Simulation summary

orthorhombic intermetallic Fe<sub>3</sub>Co<sub>5</sub> [Cmmm] by r2SCAN => unscreened intraband plasma energy 7.39 eV, minimum principal-axis bare plasma energy ħω_p,min 7.23 eV, lowest-energy plasmon 8.81 eV, localized surface plasmon resonance quality factor −ε<sub>1</sub>/ε<sub>2</sub> at 633 nm 0.03, α<sub>s</sub> (opaque sample) 35 %, fraction of daylight transmitted by a 10-nm-thick film 25 %
monoclinic intermetallic Zr<sub>2</sub>Au<sub>4</sub>Zn<sub>3</sub> [C2/m] by r2SCAN => unscreened intraband plasma energy 3.92 eV, minimum principal-axis bare plasma energy ħω_p,min 3.30 eV, lowest-energy plasmon 12.59 eV, localized surface plasmon resonance quality factor −ε<sub>1</sub>/ε<sub>2</sub> at 633 nm 0.02, α<sub>s</sub> (opaque sample) 43 %, fraction of daylight transmitted by a 10-nm-thick film 23 %
C15 YNi<sub>2</sub> by r2SCAN => unscreened intraband plasma energy 3.02 eV, lowest-energy plasmon 13.00 eV, localized surface plasmon resonance quality factor −ε<sub>1</sub>/ε<sub>2</sub> at 633 nm 0.24, α<sub>s</sub> (opaque sample) 37 %, fraction of daylight transmitted by a 10-nm-thick film 20 %, mean imaginary part of the interband dielectric function from 800 to 2500 nm 53
orthorhombic intermetallic SrMg<sub>2</sub>Al [Cmcm] by r2SCAN => unscreened intraband plasma energy 3.59 eV, minimum principal-axis bare plasma energy ħω_p,min 2.95 eV, lowest-energy plasmon 10.67 eV, localized surface plasmon resonance quality factor −ε<sub>1</sub>/ε<sub>2</sub> at 633 nm 0.48, α<sub>s</sub> (opaque sample) 35 %, fraction of daylight transmitted by a 10-nm-thick film 20 %